Crystal & Symmetry & Case & Functional & Result \\
\hline
PdTe0.25Sb0.75 & P63/mmc, no. 194 & random mixed crystal & DFT-r2SCAN & mean nearest-neighbor Pd–Te bond distance 2.81 Å; mean nearest-neighbor Pd–Sb bond distance 2.76 Å \\
Sn3GaRh4La2 & P-4m2, no. 115 & - & DFT-r2SCAN & C11 154 GPa; C12 95.7 GPa; C13 107 GPa; C33 156 GPa; C44 30.6 GPa; C66 25.4 GPa \\